Calculated properties

| Formula | Space group | System | Method | Remark | Result |
|---|---|---|---|---|---|
| Fe2GeO5 | P-1 | - | r²SCAN+U | - | computed band gap 2.0 eV |
| monoclinic Y6Sn2TeSe3 | C2/m | - | HSE06 | - | computed band gap 0.0 eV |
| monoclinic K2Mg2SeS2 | C2/m | - | r²SCAN + SOC | - | r2SCAN band gap with spin-orbit coupling 2.33 eV |
| tetragonal AuMgCu2 | P4/mmm | at the lattice parameters of AuAgCu2 | LAK | - | N(E) within ~0.2 eV of E_F 0.311 states/eV per atom; mean Fermi velocity ⟨v_F⟩ 10.21 10⁵ m/s |
| MnZrF6·5H2O | C2 | - | HSE06 | - | computed band gap 5.7 eV |
| tetragonal Ni4Be2Zn | I4mm | - | PBEsol | - | heat of formation -0.4 eV/atom |
| hexagonal Pr3NbO4Cl6 | P63/m | - | r2SCAN | - | average volume per atom 20 Å3/atom |
| Cu3Au-type Zr3In | - | (110) surface plane, top layer ZrIn, then 2 Zr | r2SCAN | - | workfunction 3.7 eV |
| bcc molybdenum(100) deposited on monoclinic boron carbide (010) | - | - | r²SCAN+rVV10 with HSE06 band edges | this method failed a lab check: a barrier's change between two metals on one substrate | Schottky barrier to the conduction band 2.43 eV; Schottky barrier to the valence band 1.35 eV |
| monoclinic KTcBrCl6 | C2 | - | r²SCAN+rVV10 | - | electron occupation of the 3p subshell per potassium atom 6.0; normalized first moment of the occupied K 3p projected density of states about the VBM -12.24 eV; electron occupation of the 4d subshell per technetium atom 5.1; normalized first moment of the occupied Tc 4d projected density of states about the VBM -2.84 eV; electron occupation of the 4p subshell per bromine atom 4.9; normalized first moment of the occupied Br 4p projected density of states about the VBM -1.96 eV |
| monoclinic InIrSe3 | C2/m | - | r2SCAN | - | energy above the convex hull 39 meV atom⁻¹; cohesive energy 3.92 eV/atom; volumetric mass density 7.79 g/cm³; formation enthalpy with spin-orbit coupling -0.493 eV/atom |
| monoclinic Na2BiInS4 | P2/m | - | r²SCAN shifted to the HSE06 gap + SOC | - | computed absorption edge offset above E_g 0.51 eV; optical absorption edge at 10 μm⁻¹ (direct transitions only) 2.69 eV; α_direct at λ = 589 nm 0.00 per μm; η_max of an ideal 0.5 μm thick solar cell (direct transitions only) 11.0 % |